Calculated properties

[mBEEF] Li2YO6I (space group R-3, no. 148) (remark: doubtful): hole mass (harmonic mean over directions) = 3.005 m_e
[HISS] CuFe2IO6 (space group R3, no. 146) (remark: doubtful): hole mass (harmonic mean over directions) = 7.410 m_e
[DFT (LDA)] Na2LiAgBe4Sb4 (space group C2/m): hole mass (harmonic mean over directions) = 0.380 m_e
[r²SCAN+rVV10+SOC] CSe2 (space group P42/mnm) (remark: doubtful): hole mass (harmonic mean over directions) = 1.014 m_e
[BLYP] Cd3Zn4SSe6 (space group Cm, no. 8): hole mass (harmonic mean over directions) = 0.236 m_e
[r²SCAN+D3(BJ)+SOC] C5H3Cl2HgI2P (space group C2/c, no. 15): hole mass (harmonic mean over directions) = 0.960 m_e
[DFT (PBEsol)] BeZnTe2 (space group I-42d): hole mass (harmonic mean over directions) = 0.255 m_e, shear modulus (Hill average) = 31.45 GPa, Young's modulus (Hill average) = 79.28 GPa, elastic constant C11 = 84.90 GPa, elastic constant C12 = 41.04 GPa
[hybrid DFT (HSE06)] K2In2Si3GeO12 (space group P1) (remark: doubtful): hole mass (harmonic mean over directions) = 3.054 m_e
[DFT (PBEsol)] Ba4SbBiO (space group I4mm, no. 107): hole mass (harmonic mean over directions) = 0.192 m_e, shear modulus (Hill average) = 19.17 GPa, Young's modulus (Hill average) = 48.43 GPa, elastic constant C11 = 64.23 GPa, elastic constant C12 = 22.87 GPa
[DFT (r2SCAN)] ordered TlBr0.8I0.2 (space group C2/m, no. 12) (remark: doubtful): hole mass (harmonic mean over directions) = 0.441 m_e
[DFT (PBEsol)] LiAg2Al3O6 (space group C2/m, no. 12): hole mass (harmonic mean over directions) = 1.583 m_e, shear modulus (Hill average) = 55.12 GPa, Young's modulus (Hill average) = 147.7 GPa, Poisson's ratio (Hill average) = 0.340, longitudinal speed of sound in a polycrystal = 6.603 km/s
[DFT (LDA)] hemusite (Cu6SnMoS8), +5.4% shear strain between [110] and [001]: hole mass (harmonic mean over directions) = 0.569 m_e